Computed values

## Li₆NiFeC₂O₁₄P₂ (Pm, monoclinic)
HSE06 hybrid DFT results
max. abs. magnetic moment per Fe atom (within atomic spheres): 3.42 Bohr magnetons
max. abs. magnetic moment per Ni atom (within atomic spheres): 1.72 Bohr magnetons

## Cr₂PbRb₃Br₉ (Cm, monoclinic)
HSE06 hybrid DFT results
max. abs. magnetic moment per Cr atom (within atomic spheres): 3.59 Bohr magnetons

## PtCuAg₂O₄ (P2/m, monoclinic)
HSE06 hybrid DFT results
max. abs. magnetic moment per Cu atom (within atomic spheres): 0.69 Bohr magnetons

## antifluorite FeLi₅O₄
HSE06 hybrid DFT results
max. abs. magnetic moment per Fe atom (within atomic spheres): 3.75 Bohr magnetons
max. abs. magnetic moment per O atom (within atomic spheres): 0.20 Bohr magnetons

## Pu2VCl8 (C2/m)
HSE06 hybrid DFT results
max. abs. magnetic moment per Pu atom (within atomic spheres): 4.70 Bohr magnetons
max. abs. magnetic moment per V atom (within atomic spheres): 2.51 Bohr magnetons

## MoFeLaCaO₆ (Pc, monoclinic)
HSE06 hybrid DFT results
max. abs. magnetic moment per Fe atom (within atomic spheres): 3.96 Bohr magnetons
max. abs. magnetic moment per Mo atom (within atomic spheres): 0.96 Bohr magnetons

## MnCoAsO₆ (C2/c, monoclinic)
HSE06 hybrid DFT results
max. abs. magnetic moment per Co atom (within atomic spheres): 3.14 Bohr magnetons
max. abs. magnetic moment per Mn atom (within atomic spheres): 2.56 Bohr magnetons
max. abs. magnetic moment per O atom (within atomic spheres): 0.11 Bohr magnetons

## V₂Ac₃LiO₉ (C2, monoclinic)
HSE06 hybrid DFT results
max. abs. magnetic moment per V atom (within atomic spheres): 0.74 Bohr magnetons

## MoWFe₂Sr₄O₁₂ (P1̄, triclinic)
HSE06 hybrid DFT results
max. abs. magnetic moment per Fe atom (within atomic spheres): 3.91 Bohr magnetons
max. abs. magnetic moment per Mo atom (within atomic spheres): 0.87 Bohr magnetons
max. abs. magnetic moment per O atom (within atomic spheres): 0.11 Bohr magnetons

## PbNaFr₂F₆ (Fm3̄m, cubic)
HSE06 hybrid DFT results
max. abs. magnetic moment per Pb atom (within atomic spheres): 0.19 Bohr magnetons
max. abs. magnetic moment per F atom (within atomic spheres): 0.10 Bohr magnetons

## Ag2HfTi2S6 (P-31m)
HSE06 hybrid DFT results
max. abs. magnetic moment per Ti atom (within atomic spheres): 0.76 Bohr magnetons

## C10H10Cu3N4O12 (P21/c)
HSE06 hybrid DFT results
max. abs. magnetic moment per Cu atom (within atomic spheres): 0.77 Bohr magnetons